DFT results

1. C<sub>10</sub>H<sub>8</sub>I<sub>2</sub>F<sub>2</sub>N<sub>2</sub>Pt (P-1, No. 2), at 0.5 GPa: LDA (remark: doubtful) electron effective mass 2.18 mₑ
2. Mg<sub>3</sub>P<sub>2</sub> (110)/ZnTe (110) stack: r2SCAN+rVV10 W<sub>sep</sub> 1.23 J/m2, minimum interfacial distance 2.33 Å, interface dipole -0.627 eV
3. LaPt<sub>2</sub> (P6/mmm, No. 191): r²SCAN CIE L* 78, CIELAB a* (+ red, − green) -1, CIELAB yellow-blue coordinate b* -3, chroma C* 3
4. NaLuS<sub>2</sub> (R-3m, No. 166), missing S atom, under the most favorable growth conditions for the defect: r2SCAN with HSE06 band edges (remark: further charges may be stable) defect formation energy at the valence band maximum (q = +2) -3.55 eV, defect formation energy at the valence band maximum (q = +1) -1.74 eV, defect formation energy at the valence band maximum (q = 0) 0.87 eV